Simulation summary

cubic MoZnO<sub>4</sub> (Fd-3m) by a learned potential, Reuss's bound at 300 K, on a structure that the potential relaxed and DFT didn't -> MLIP-predicted bulk modulus (Reuss average) at 300 K 130.4 GPa